First-principles data

Q: What does r²SCAN give for orthorhombic Sn$_2$PdMg$_8$ in #71?
A: The mean Bader basin volume (Mg) is 8.4 Å³, the mean Bader basin volume (Pd) is 59.8 Å³ and the mean Bader basin volume (Sn) is 55.1 Å³.

Q: What does r2SCAN+rVV10 give for tetragonal AuCl in #141?
A: The mean Bader basin volume (Au) is 23.5 Å³ and the mean Bader basin volume (Cl) is 25.0 Å³.

Q: What does r²SCAN give for monoclinic Zr$_4$NS$_5$ in #12?
A: The mean Bader basin volume (Zr) is 12.7 Å³, the mean Bader basin volume (N) is 14.2 Å³ and the mean Bader basin volume (S) is 25.2 Å³.

Q: What does r2SCAN+rVV10 give for monoclinic Pb$_3$SrI$_2$Br$_6$ in #12?
A: The mean Bader basin volume (Sr) is 19.8 Å³, the mean Bader basin volume (Pb) is 25.9 Å³, the mean Bader basin volume (I) is 51.0 Å³ and the mean Bader basin volume (Br) is 42.7 Å³.

Task: estimate the r2SCAN+rVV10 result for triclinic C$_{20}$H$_{10}$F$_8$O$_4$ in #2.
Answer: mean Bader basin volume (C) 8.9 Å³, mean Bader basin volume (H) 5.6 Å³, mean Bader basin volume (O) 15.4 Å³ and mean Bader basin volume (F) 15.6 Å³

Q: What does r²SCAN give for BiCuS3 in Pnma?
A: The mean Bader basin volume (Bi) is 22.3 Å³, the mean Bader basin volume (Cu) is 14.2 Å³ and the mean Bader basin volume (S) is 25.7 Å³.

Q: What does r²SCAN give for Ti8Al4C3O in P-3m1?
A: The mean Bader basin volume (Ti) is 10.3 Å³, the mean Bader basin volume (Al) is 21.7 Å³, the mean Bader basin volume (C) is 12.7 Å³ and the mean Bader basin volume (O) is 10.4 Å³.

Task: estimate the r²SCAN result for orthorhombic NiSc$_2$P in #38.
Answer: mean Bader basin volume (Sc) 11.2 Å³, mean Bader basin volume (Ni) 21.0 Å³ and mean Bader basin volume (P) 23.2 Å³

Q: What does r2SCAN+U+rVV10 give for monoclinic TiCl$_3$ in #12?
A: The mean Bader basin volume (Ti) is 9.5 Å³ and the mean Bader basin volume (Cl) is 29.1 Å³.

Task: estimate the r²SCAN result for Ba4ZrTi3O12 in R-3m.
Answer: mean Bader basin volume (Ba) 22.5 Å³, mean Bader basin volume (Zr) 9.9 Å³, mean Bader basin volume (Ti) 6.8 Å³ and mean Bader basin volume (O) 13.5 Å³

Q: What does r²SCAN give for orthorhombic RuSm$_3$O$_7$ in #38?
A: The mean Bader basin volume (Sm) is 15.2 Å³, the mean Bader basin volume (Ru) is 9.8 Å³ and the mean Bader basin volume (O) is 13.3 Å³.

Q: What does r2SCAN+U give for cubic Sn$_3$MnBa$_4$O$_{12}$ in #229?
A: The mean Bader basin volume (Ba) is 21.0 Å³, the mean Bader basin volume (Mn) is 7.1 Å³, the mean Bader basin volume (Sn) is 9.5 Å³ and the mean Bader basin volume (O) is 12.6 Å³.

Task: estimate the r²SCAN result for cubic AgSc$_4$P in #216.
Answer: mean Bader basin volume (Sc) 14.4 Å³, mean Bader basin volume (Ag) 30.7 Å³ and mean Bader basin volume (P) 28.9 Å³

Q: What does r²SCAN give for orthorhombic Sn$_2$CuMn$_2$ in #51?
A: The mean Bader basin volume (Mn) is 13.0 Å³, the mean Bader basin volume (Cu) is 15.4 Å³ and the mean Bader basin volume (Sn) is 23.6 Å³.

Q: What does r²SCAN give for monoclinic Zn$_4$Mn in #12?
A: The mean Bader basin volume (Mn) is 13.2 Å³ and the mean Bader basin volume (Zn) is 14.3 Å³.

Q: What does r²SCAN give for orthorhombic BiAg$_2$AsS$_4$ in #74?
A: The mean Bader basin volume (Ag) is 18.7 Å³, the mean Bader basin volume (Bi) is 20.9 Å³, the mean Bader basin volume (As) is 16.7 Å³ and the mean Bader basin volume (S) is 22.7 Å³.

Q: What does r²SCAN give for monoclinic Pd$_2$Ni$_2$TiHf$_2$As$_4$ in #6?
A: The mean Bader basin volume (Hf) is 13.5 Å³, the mean Bader basin volume (Ti) is 10.3 Å³, the mean Bader basin volume (Ni) is 13.1 Å³, the mean Bader basin volume (Pd) is 17.5 Å³ and the mean Bader basin volume (As) is 20.3 Å³.

Q: What does r²SCAN give for tetragonal Ga$_5$In in #123?
A: The mean Bader basin volume (In) is 22.6 Å³ and the mean Bader basin volume (Ga) is 18.6 Å³.

Task: estimate the r2SCAN+rVV10 result for monoclinic C$_6$H$_4$N$_{10}$S$_2$Zn in #15.
Answer: mean Bader basin volume (Zn) 11.6 Å³, mean Bader basin volume (C) 9.0 Å³, mean Bader basin volume (N) 14.1 Å³, mean Bader basin volume (H) 5.2 Å³ and mean Bader basin volume (S) 30.2 Å³

Q: What does r2SCAN+rVV10 give for C4H3BF2LiNO4 in Pnma?
A: The mean Bader basin volume (Li) is 3.2 Å³, the mean Bader basin volume (B) is 1.1 Å³, the mean Bader basin volume (C) is 7.1 Å³, the mean Bader basin volume (O) is 16.6 Å³, the mean Bader basin volume (N) is 21.0 Å³ and the mean Bader basin volume (H) is 6.0 Å³.

Q: What does r²SCAN give for hexagonal Sc$_2$Y$_6$La in #189?
A: The mean Bader basin volume (La) is 44.2 Å³, the mean Bader basin volume (Y) is 29.3 Å³ and the mean Bader basin volume (Sc) is 34.2 Å³.

Task: estimate the r²SCAN result for rhombohedral Nb$_4$Ti$_2$Ba$_7$O$_{21}$ in #166.
Answer: mean Bader basin volume (Ba) 21.5 Å³, mean Bader basin volume (Ti) 7.2 Å³, mean Bader basin volume (Nb) 9.2 Å³ and mean Bader basin volume (O) 13.1 Å³

Q: What does r²SCAN give for hexagonal Co$_3$U$_2$Ge in #194?
A: The mean Bader basin volume (U) is 18.2 Å³, the mean Bader basin volume (Co) is 12.2 Å³ and the mean Bader basin volume (Ge) is 14.2 Å³.

Q: What does r²SCAN give for orthorhombic Ir$_2$TaZr in #38?
A: The mean Bader basin volume (Zr) is 12.3 Å³, the mean Bader basin volume (Ta) is 13.6 Å³ and the mean Bader basin volume (Ir) is 21.6 Å³.